Simulation summary

## monoclinic Ga₂NbV₂ (C2/m)
DFT-r2SCAN results
permittivity at 633 nm (ε1): 3.8
permittivity at 633 nm (ε2): 23

## wurtzite AlN, Hᵢ–O_N pair
DFT-HSE06 results
remark: at or just beyond a band edge in HSE06
transition level above valence band (0/-2): 5.65 eV
transition level below conduction band (0/-2): -0.05 eV

## amorphous Te-Se-Ge-S (20 at.% Se, 17 at.% Ge and 9 at.% S, balance Te)
r2SCAN+rVV10 results
remark: a learned potential made the glass
density: 4.921 g/cm³
Young's modulus: 17.1 GPa
mean coordination: 2.40
mean bond length: 2.565 Å
formation energy: -0.0268 eV/atom

## rhombohedral Rh₄Sc₂SnZn (R3̄m)
DFT-HSE06 results
computed band gap with spin-orbit coupling: 0.00 eV

## orthorhombic AlInN₂(010) [wurtzite (10-10)] on a cubic Lu₂O₃(100) substrate
r2SCAN+rVV10 results
work of separation: 1.64 J/m²
shortest distance across: 2.07 Å
interface dipole: 0.98 eV

## monoclinic Al₂O₇Te₂ (C2/c)
r2SCAN shifted to the HSE06 gap results
refractive index at long wavelengths: 1.87
electronic permittivity: 3.50
refractive index at 589 nm: 1.91
birefringence at long wavelengths: 0.246
birefringence at 589 nm: 0.275
Abbe number: 29

## TiCrRhGa (F-43m)
r2SCAN+SOC results
spin magnetisation: 0.77 T

## orthorhombic MoO₄W (Cmmm), for T = 600 K
r2SCAN+U results
median speed (heat carriers along the best direction): 3.3 km/s
median lifetime (heat carriers along the best direction): 6.2 ps

## HfTiVN3 (P3m1), +0.8% biaxial strain in the (0001) plane
DFT-r2SCAN results
lowest optical phonon at the zone centre (negative if imaginary): 132.8 cm⁻¹

## Cs2AgRuCl6 (P-3m1)
r2SCAN+rVV10 results
electron effective mass: 2.30 m_e

## monoclinic La₄Ni₂Zn₃ (C2/m)
DFT-r2SCAN results
interband ε2 (0.5 eV): 103
interband ε2 (0.75 eV): 56
interband ε2 (1 eV): 41
interband ε2 (1.25 eV): 31
interband ε2 (1.5 eV): 27
interband ε2 (2 eV): 19

## monoclinic BFe₆P (C2)
DFT-r2SCAN results
site moments (B): -0.22 μB
site moments (P): -0.08 μB

## orthorhombic Cs₃NbSe₄ (Pnma)
r2SCAN+rVV10 results
nearest neighbours (Nb–Se): 2.40 Å
nearest neighbours (Cs–Se): 3.53 Å

## trigonal Ag₂LiNaSe₂ (P3̄m1)
MS-PBEl results
electron effective mass: 0.07 m_e

## tetragonal IrMg₅Pd₄ (P4/mmm)
DFT-r2SCAN results
bulk modulus: 114 GPa

## tetragonal Mg₃N₄W (I4̄2m)
DFT-HSE06 results
computed least direct gap: 4.43 eV
computed band gap with spin-orbit coupling: 4.17 eV
density: 5.04 g/cm³
energy above competing phases: 40 meV/atom

## P4/mmm MnPt(001) on P4/nmm LaCuOSe(102)
r2SCAN+rVV10 results
shortest distance across: 2.14 Å
interface dipole: 1.37 eV

## tetragonal Si₃Ge(112) [diamond structure (110)] on a monoclinic SrBi₂O₄(100) substrate
r2SCAN+rVV10 results
work of separation: 0.583 J/m²
shortest distance across: 1.62 Å
interface dipole: 2.14 eV

## cubic Au₃Ba₂Sr₂ (I2₁3)
DFT-r2SCAN results
states at Fermi level with spin-orbit coupling: 0.64 per eV per atom

## triclinic C₁₆H₁₀Cl₄O₆Zn (P1̄), excess electron self-trapped as a small polaron
r2SCAN+rVV10 results
trapping energy: 0.80 eV
level below conduction band: 2.25 eV
distortion energy: 1.45 eV
hopping barrier: 0.54 eV

## rhombohedral Ag₃SSe₃Ta (R3m), ε_biax = -0.75% in the (0001) plane
DFT-PBEsol results
lowest optical phonon at the zone centre (negative if imaginary): 42.30 cm⁻¹
mean electronic relative permittivity: 5.625
long-wavelength refractive index (mean over directions): 2.372

## tetragonal Sc₁₄YZr (P4/mmm)
DFT-r2SCAN results
formation energy: 0.08 eV/atom

## hexagonal La₂O₃, V_O–Sr_La pair
DFT-r2SCAN results
lowest energy found relative to the nearest pair (charge +1, 3.68 Å apart): 0.28 eV
lowest energy found relative to the nearest pair (charge +1, 4.59 Å apart): 0.20 eV
lowest energy found relative to the nearest pair (charge +1, 4.64 Å apart): 0.19 eV
lowest energy found relative to the nearest pair (charge +1, 5.39 Å apart): 0.16 eV

## CuPt-ordered InAlP2 (R3m), at 3 GPa
GW (G₀W₀@PBEsol) results
computed smallest direct gap: 2.518 eV
observed: Al0.5In0.5P (alloy, F-43m): smallest direct gap 2.61 eV (film, 6e+17 carriers per cm³, p-type cladding layer in laser structure, photoreflectance)